* ordered Ga0.25Al0.75N (space group Pmn21, #31), 600 K: r²SCAN lattice thermal conductivity (a) 49 W/(m K), lattice thermal conductivity (b) 44 W/(m K), lattice thermal conductivity (c) 49 W/(m K)
* Y2SiO4(CO3) (space group P-1, #2), 600 K: r²SCAN lattice thermal conductivity (a) 2.8 W/(m K), lattice thermal conductivity (b) 2.5 W/(m K), lattice thermal conductivity (c) 2.2 W/(m K)
* Ca2Hf3O8 (space group C2/m, #12), 300 K: r²SCAN lattice thermal conductivity 7.1 W/(m K), isotopically pure lattice thermal conductivity 7.2 W/(m K), lattice thermal conductivity in 100 nm grains 4.2 W/(m K), lattice thermal diffusivity 3.1 mm²/s, isochoric heat capacity 2.30 MJ/(m³ K), heat capacity weighted anharmonic linewidth percent of frequency 1.8
* SrMn2F6 (space group P-31m), at 300 K: r2SCAN+U lattice thermal conductivity (a) 3.3 W/(m K), lattice thermal conductivity (b) 3.3 W/(m K), lattice thermal conductivity (c) 2.6 W/(m K)
* CsCl-type IrAl, 600 K: r²SCAN (remark: metallic, and in good metals electrons carry most of the heat; by r2SCAN, their part is 230 W/(m K) at 300 K; the lattice part leaves out scattering by electrons, so may be too high) lattice thermal conductivity 18 W/(m K), isotopically pure lattice thermal conductivity 18 W/(m K), lattice thermal conductivity in 100 nm grains 13 W/(m K), lattice thermal diffusivity 5.9 mm²/s, isochoric heat capacity 3.00 MJ/(m³ K), heat capacity weighted anharmonic linewidth percent of frequency 0.91
* marcasite-type RuTe2, 300 K: r²SCAN lattice thermal conductivity 23 W/(m K), isotopically pure lattice thermal conductivity 27 W/(m K), lattice thermal conductivity in 100 nm grains 13 W/(m K), lattice thermal diffusivity 14 mm²/s, isochoric heat capacity 1.69 MJ/(m³ K), heat capacity weighted anharmonic linewidth percent of frequency 0.20
* La3ScO6 (space group Cmc21, #36), 300 K: r²SCAN lattice thermal conductivity (a) 2.5 W/(m K), lattice thermal conductivity (b) 2.1 W/(m K), lattice thermal conductivity (c) 3.6 W/(m K)
* Ca4VF10 (space group C2/m, #12), 300 K: r2SCAN+U lattice thermal conductivity 4.0 W/(m K), isotopically pure lattice thermal conductivity 4.0 W/(m K), lattice thermal conductivity in 100 nm grains 3.5 W/(m K), lattice thermal diffusivity 1.4 mm²/s, isochoric heat capacity 2.77 MJ/(m³ K), heat capacity weighted anharmonic linewidth percent of frequency 5.8